Calculated properties

| Crystal | Space group | Case | Method | Remark | Result |
|---|---|---|---|---|---|
| hexagonal N$_3$YZn$_3$ | #194 | conduction electrons | HSE06+SOC | - | thermopower at 900 K for a doping level of 1e+18 cm⁻³ -433 μV/K; thermopower at 900 K for a doping level of 1e+19 cm⁻³ -242 μV/K; thermopower at 900 K for a doping level of 1e+20 cm⁻³ -89 μV/K |
| monoclinic Al$_2$Cu$_2$SSe$_3$ | #5 | hole transport | r2SCAN+SOC | - | thermopower at 900 K for a doping level of 1e+18 cm⁻³ 759 μV/K; thermopower at 900 K for a doping level of 1e+19 cm⁻³ 561 μV/K; thermopower at 900 K for a doping level of 1e+20 cm⁻³ 367 μV/K; thermopower at 900 K for a doping level of 1e+21 cm⁻³ 198 μV/K |
| alpha-KHF2 | I4/mcm | holes | r2SCAN+SOC | The holes are so heavy that they may hop rather than move in bands, which the calculation assumes | thermopower at 900 K for a doping level of 1e+18 cm⁻³ 941 μV/K; thermopower at 900 K for a doping level of 1e+19 cm⁻³ 743 μV/K; thermopower at 900 K for a doping level of 1e+20 cm⁻³ 544 μV/K; thermopower at 900 K for a doping level of 1e+21 cm⁻³ 346 μV/K |
| cinnabar-type mercury selenide | - | hole transport | r2SCAN+SOC | The undoped crystal's own electrons and holes change the coefficient by 10 μV/K or more up to 10¹⁸ per cm³ at 900 K, and the second set's often at heavier doping and lower temperature too. Those values hang on the gap, and on giving electrons and holes the same relaxation time. r2SCAN usually makes a gap too narrow. HSE06 gives these bands a gap of 1.40 eV | thermopower at 900 K for a doping level of 1e+18 cm⁻³ 511 μV/K; thermopower at 900 K for a doping level of 1e+19 cm⁻³ 546 μV/K; thermopower at 900 K for a doping level of 1e+20 cm⁻³ 352 μV/K; thermopower at 900 K for a doping level of 1e+21 cm⁻³ 162 μV/K |